With r2SCAN meta-GGA, we obtain for monoclinic HgWO4 in C2/c an effective mass of electrons of 0.80 m₀.

Calculations on K4W2OCl10 in I4/mmm with r2SCAN+U+rVV10 yield an effective mass of electrons of 9.60 m₀.

Calculations on monoclinic PbTiAs2O8 in C2/m (+4.5% biaxial strain in the (010) plane, other dimensions held) with vdW-DF2 (remark: doubtful) yield an effective mass of electrons of 1.19 m₀.

With TM, we obtain for tetragonal Na2InGaSe4 in I-42m an effective mass of electrons of 0.18 m₀.

Calculations on K2PuSi2O6 in R-3m with r2SCAN meta-GGA yield an effective mass of electrons of 35.00 m₀.

Calculations on triclinic C8H8Ag2N4O5S in P-1 with r2SCAN+rVV10 yield an effective mass of electrons of 7.80 m₀.

Calculations on HgInTeI in P3m1 (-1.6% biaxial strain in the (0001) plane) with rVV10 yield an effective mass of electrons of 0.11 m₀.

With r2SCAN meta-GGA, we obtain for bütschliite K2Ca(CO3)2 an effective mass of electrons of 0.87 m₀.